Simulation summary

[r2SCAN meta-GGA] CuGeAsS in R3m, rhombohedral, (01-12) surface, Cu-terminated, with Ge beneath: work function φ = 5.07 eV
[r2SCAN meta-GGA] rubidium barium manganese arsenide (RbBaMn₄As₄) in P4/mmm, tetragonal, (001) surface: work function φ = 1.97 eV
[r2SCAN meta-GGA] platinum gallium oxide (PtGaO₂) in R-3m, rhombohedral, (10-11) surface, O-terminated, with Ga beneath: work function φ = 7.78 eV
[r2SCAN meta-GGA] Sr-Zn-Sn compound SrZnSn₂ in Cmcm, orthorhombic, (001) surface: work function φ = 3.80 eV
[HISS] In-Al compound In₆Al₇ in R-3m, rhombohedral, (10-11) surface, 9.5 Å film: work function φ = 4.09 eV
[r2SCAN meta-GGA] FeCu₅Y₂Ba₄O₁₄ in Cmmm, orthorhombic, (110) surface, terminated by half a layer of Ba, with O, O and YCu beneath: work function φ = 4.10 eV
[r2SCAN meta-GGA] lanthanum gold germanide (LaAuGe) in P6₃mc, hexagonal, (10-10) surface, terminated by half a layer of La, with AuGe beneath: work function φ = 1.86 eV
[DFT (PBEsol)] Ti-Nb-Mo compound Ti₄Nb₃Mo₂ in P-1, triclinic, (22-1) surface: work function φ = 4.54 eV